MgTl<sub>2</sub>P<sub>2</sub> in P6<sub>3</sub>/mmc
functional: PET-OMAD-S (machine-learned potential)
unit cell volume: 238.0 Å³
number of atoms in the cell: 10

ThMnSi<sub>3</sub> in I4mm
functional: r²SCAN
unit cell volume: 172.0 Å³
number of atoms in the cell: 10
volume per atom: 17.20 Å³